We ran r2SCAN on NaH2PO4·2H2O (P212121, No. 19) and found that its elastic stiffness constant C11 is 29.3 GPa, its elastic stiffness constant C12 is 15.3 GPa, its elastic stiffness constant C13 is 23.2 GPa, its elastic stiffness constant C22 is 46.6 GPa, its elastic stiffness constant C23 is 25.3 GPa and its elastic stiffness constant C33 is 58.0 GPa.
We ran r2SCAN+U on LiCaWF8 (I-4, No. 82) and found that its ⟨μ_spin(W)⟩ including induced moments is 1 Bohr magnetons.
When GaAl2As3 (I-4m2) (+2% uniaxial strain along [001]) is calculated with HSE06, the calculated minimum vertical band gap is 2.101 eV.
When V3Rh (Pm-3n) is calculated with AM05, the calculated band gap E_g is 0.0 eV. As measured, V3Rh (Pm-3n) has a band gap of 0 eV (A15, a metal, no gap).
We ran r2SCAN on RbK2VO4 (I-42m, No. 121) and found that its energy above the ground-state hull is 38 meV/atom, its cohesive energy is 4.64 eV per atom and its crystallographic density D_x is 3.02 g/cm^3.
When NaTlSnF6 (P312, No. 149) is calculated with r2SCAN, the Bader volume averaged over Na sites is 8.3 Å^3, the Bader volume averaged over Tl sites is 32.5 Å^3, the Bader volume averaged over Sn sites is 9.4 Å^3 and the Bader volume averaged over F sites is 17.8 Å^3.
When a neutral Sr interstitial in SrCu3O4 (P4/mmm) (32-atom cell) is calculated with PBEsol+DMFT, the largest persistent d-electron local moment in the paramagnet is 0.783 Bohr magnetons and the largest equal-time local magnetic moment of any d shell is 0.926 Bohr magnetons.
We ran r2SCAN+rVV10 on a film of V2GaC (0001) on VN (100) and found that its W_sep is 3.84 J/m^2, its minimum distance across the interface d_min is 1.97 Å and its work function of V2GaC minus that of VN is 1.10 eV.